Computed values

tetragonal Zr-Ni-Al compound Zr5Ni2Al in I4/mmm
functional: r2SCAN
shear modulus μ: 44.3 GPa
Young's modulus (Y): 118 GPa
Poisson's coefficient ν: 0.33
calculated density: 6.69 g cm⁻³
K: 113 GPa
universal anisotropic index: 0.13

rhombohedral zirconium niobium nitride Zr2NbN3 in R3m
functional: r2SCAN
shear modulus μ: 176 GPa
Young's modulus (Y): 436 GPa

MgMo2O2(PO4)2 in P1
functional: r2SCAN+U
shear modulus μ: 47.0 GPa
Young's modulus (Y): 120 GPa
Poisson's coefficient ν: 0.28
calculated density: 3.87 g cm⁻³
K: 88.0 GPa
universal anisotropic index: 1.3

tetragonal cobalt iron chromium oxide CoFeCrO4 in P4122
functional: r2SCAN+U
shear modulus μ: 72.6 GPa
Young's modulus (Y): 193 GPa
Poisson's coefficient ν: 0.33
calculated density: 5.17 g cm⁻³
K: 190 GPa
universal anisotropic index: 0.44

orthorhombic potassium sodium lithium silicide K5Na2LiSi8 in P212121
functional: r2SCAN
shear modulus μ: 10 GPa
Young's modulus (Y): 25 GPa

trigonal lutetium copper zinc arsenide LuCuZnAs2 in P3m1
functional: r2SCAN
shear modulus μ: 41 GPa
Young's modulus (Y): 107 GPa

tetragonal magnesium zirconium nitride MgZr3N4 in I4/mmm
functional: r2SCAN
shear modulus μ: 173.3 GPa
Young's modulus (Y): 419 GPa

Sc2Zr in C2/m
functional: r2SCAN
shear modulus μ: 39.3 GPa
Young's modulus (Y): 98.6 GPa
Poisson's coefficient ν: 0.25
calculated density: 4.13 g cm⁻³
K: 66.9 GPa
universal anisotropic index: 0.02